Computed values

At the SevenNet-l3i5 (machine-learned potential) level, HfTeO4 [Cmmm] shows a unit cell volume (Z = 2) of 164.5 Å³ and a volume per atom of 13.71 Å³. At the SevenNet-l3i5 (machine-learned potential) level, Ca2Au5Al2 [P4/mmm] shows a unit cell volume of 190.5 Å³ and a number of atoms in the cell of 9. At the PET-OMat-S (machine-learned potential) level, wurtzite-derived Mg2PN3 shows a unit cell volume (Z = 4) of 265.1 Å³ and a volume per atom of 11.05 Å³. According to r2SCAN, K2P [R-3m] has a unit cell volume (hexagonal axes, Z = 6) of 558.0 Å³. According to HSE06+D3(BJ), MgV2I6 [C2/m] has a unit cell volume (18 atoms) of 556.2 Å³. At the r2SCAN+D4 level, ScGeTe3 [P21/m] shows a unit cell volume of 299.2 Å³ and a number of formula units Z of 2. At the WC level, CsN3 [P4/mmm] shows a unit cell volume of 88.66 Å³ and a number of atoms in the cell of 4. At the PBEsol level, YRu2GeSi [I4mm] shows a unit cell volume (Z = 2) of 167.6 Å³.